Ca₂Co₂SiN [Immm, no. 71] was studied in DFT-PBEsol, where its unit cell volume equals 194.1 Å³ and its number of formula units Z equals 2.
scheelite zirconium germanate was studied in rigid-ion Morse (force field), where its volume of the unit cell equals 252.9 Å³ and its number of formula units Z equals 4.
Ta₂NbWIr [Fmm2, no. 42] was studied in DFT-PBEsol (remark: doubtful: it relaxed to a cell whose proportions differ from the given one's by over 8%), where its unit cell volume (Z = 4) equals 330.0 Å³.
Within DFT-r2SCAN, NdCuSi [P6₃/mmc, no. 194] is found to have a cell volume V (6 atoms) of 121.7 Å³.
Within WC, LiHfCoGe [F-43m, no. 216] is found to have a unit cell volume (16 atoms) of 213.0 Å³ and a volume per atom of 13.31 Å³.
Within BEEF-vdW, VPd [P4/nmm, no. 129] is found to have a unit-cell volume of 58.58 Å³ and a number of atoms in the cell of 4.
Mg₅Au₄Zn₂ [C2/m, no. 12] was studied in DFT-r2SCAN, where its unit cell volume (22 atoms) equals 383.9 Å³.
Within r2SCAN+rVV10, Ca₂ZnSb [Amm2, no. 38] is found to have a cell volume of 219.9 Å³ and a number of atoms in the cell of 8.
Within DFT-PBE, MgSn₂O₃ [P2₁/m, no. 11] is found to have a unit-cell volume (Z = 2) of 186.4 Å³.
Ca₃SnNb₂O₉ [P-3m1, no. 164] was studied in CHGNet 0.3.0 (machine-learned potential), where its unit-cell volume (15 atoms) equals 202.7 Å³ and its volume per atom equals 13.52 Å³.
Within DFT-PBE, copper (Cu) is found to have a cell volume V of 47.99 Å³ and a number of atoms in the cell of 4.
Within DFT-PBEsol, BaPbTi₂O₆ [P4/mmm, no. 123] is found to have a unit cell volume of 123.0 Å³ and a number of formula units Z of 1.
Nb3Mn2Ag [P4/mmm] was studied in SevenNet-0 (machine-learned potential), where its volume of the conventional unit cell equals 96.06 Å³ and its number of formula units Z equals 1.
Within PET-OMAD-S+D3(BJ) (machine-learned potential), ZrMoTeO8 [P3m1] is found to have a volume of the conventional unit cell (Z = 1) of 182.0 Å³.
SrCu₂O₂ [I4₁/amd, no. 141] was studied in DFT-r2SCAN, where its unit cell volume equals 291.8 Å³ and its number of formula units Z equals 4.
Within DFT-r2SCAN, In4TeS [C2/m] is found to have a volume of the conventional unit cell of 671.6 Å³, a number of formula units Z of 4 and a volume per atom of 27.98 Å³.
Mn3Ir [Pm-3m] was studied in DFT-PBEsol, where its unit cell volume (Z = 1) equals 45.50 Å³ and its volume per atom equals 11.38 Å³.
W₂GeSi₃ [C2, no. 5] was studied in DFT-PBEsol, where its volume of the conventional unit cell equals 164.7 Å³, its number of atoms in the cell equals 12 and its volume per atom equals 13.73 Å³.
Within r2SCAN+rVV10, PtC₄O₂N₂H₁₀Cl₂ [P-1, no. 2] is found to have a cell volume of 217.1 Å³ and a number of atoms in the cell of 21.
CuAsTe [P-3m1, no. 164] was studied in DFT-r2SCAN, where its unit cell volume equals 149.8 Å³ and its number of formula units Z equals 2.
Within r2SCAN+SOC, TiTa₂W₃ [Cmm2, no. 35] is found to have a unit cell volume (12 atoms) of 200.2 Å³.
Within DFT-r2SCAN, TlScS₂ [P6₃/mmc, no. 194] is found to have a cell volume V of 185.7 Å³, a number of formula units Z of 2 and a volume per atom of 23.21 Å³.
SrClBr [P4/nmm, no. 129] was studied in BLYP, where its unit cell volume (Z = 2) equals 203.2 Å³.
Within DFT (LDA), ZnCu [R-3m, no. 166] is found to have a unit cell volume (hexagonal axes, Z = 3) of 70.78 Å³.
hexagonal diamond silicon was studied in SCAN, where its cell volume equals 80.23 Å³ and its number of atoms in the cell equals 4.
Within DFT-HSE06, CaTl₂SiSe₄ [I-42m, no. 121] is found to have a unit cell volume (Z = 2) of 458.9 Å³.
Within MACE-MPA-0 (machine-learned potential), Sr₂TiSnO₆ [I4/m, no. 87] is found to have a unit-cell volume (20 atoms) of 258.4 Å³.
BaO₁₀ [P4/mcc, no. 124] was studied in PBE+D3(BJ), where its unit-cell volume equals 314.0 Å³ and its number of formula units Z equals 2.
calcium oxide (CaO) was studied in DFT (LDA), where its cell volume (8 atoms) equals 104.4 Å³ and its volume per atom equals 13.05 Å³.
CoAu₃ [P4/mmm, no. 123] was studied in DFT-PBEsol (remark: not the ground state), where its conventional cell volume (Z = 1) equals 61.93 Å³ and its volume per atom equals 15.48 Å³.
Within rev-vdW-DF2, WAg [Pm-3m, no. 221] is found to have a conventional cell volume (2 atoms) of 33.06 Å³.
Within DFT-HSE06, cesium tungstate (Cs₂WO₄) [I-42m, no. 121] is found to have a volume of the unit cell of 468.2 Å³, a number of formula units Z of 2 and a volume per atom of 33.44 Å³.